Calculated properties

r2SCAN run on Li4CuTeO6 (space group C2) finished: net magnetization = 0.00 μ_B/atom
r2SCAN with HSE06 band edges run on Sr4Bi2O9 (space group P21/c), Sn-for-Bi substitution (SnBi), Wyckoff site 2b, x = 0.5, y = 0, z = 0 (remark: further charges may be stable) finished: (+/−) defect level above the top of the valence band = 0.84 eV, (+/−) defect level below the bottom of the conduction band = 1.52 eV
HSE06 with spin–orbit coupling run on CdZnO2 (space group P-4m2) finished: carrier concentration n = p in the undoped material at 900 K = 8e+15 cm^-3
r2SCAN+rVV10 run on I-42d CuGaS2(101) on I-42d ZnSnSb2(101) finished: work per unit area to separate the interface into two free surfaces = 0.77 J/m2, minimum atom–atom distance between film and substrate = 2.36 Å, interface dipole (ID) = 0.14 eV
r2SCAN run on AuInHfO5 (space group C2/c) finished: average volume per atom = 14.1 Å3/atom
r2SCAN+rVV10 with HSE06 band edges run on WMoTe2Se2 (space group P-6m2), N-for-Te substitution (NTe), at the allowed chemical potentials that minimize its formation energy finished: midgap formation energy = 1.28 eV
r2SCAN run on Tl2AgPdF6 (space group I4/m) finished: Fermi-level density of states = 0.13 per eV per atom
r2SCAN with HSE06 band edges run on xenotime yttrium phosphate, Zr-for-Y substitution (ZrY) finished: unpaired-spin count for q = +1 = 0.00, unpaired-spin count for q = 0 = 1